Computed values

formula  symmetry  theory  remark  result
HfTa2Mo2C5  C2/m, No. 12  MACE-MPA-0 (machine-learned potential)  -  unit cell volume 223.6 Å³; number of formula units Z 2
Bi2O3  P63mc, No. 186  r2SCAN  -  unit cell volume (Z = 4) 305.0 Å³; volume per atom 15.25 Å³
TaVGe  P-62m, No. 189  MACE-MPA-0 (machine-learned potential)  -  unit cell volume (9 atoms) 136.5 Å³; volume per atom 15.16 Å³
In2Ga4AlSb7  R3m, No. 160  r2SCAN  -  unit cell volume (hexagonal axes) 1292 Å³; number of formula units Z 3
KInO2  R-3m, No. 166  r2SCAN  -  unit cell volume (hexagonal axes) 203.3 Å³; number of atoms in the cell 12; volume per atom 16.94 Å³
MgFeO2  Pmmm, No. 47  MACE-MPA-0 (machine-learned potential)  doubtful  unit cell volume 42.47 Å³; number of atoms in the cell 4
Ta4Ga2C  Pbam, No. 55  MACE-MPA-0 (machine-learned potential)  -  unit cell volume (14 atoms) 221.2 Å³
monoclinic SiAs  -  r2SCAN  -  unit cell volume (24 atoms) 579.6 Å³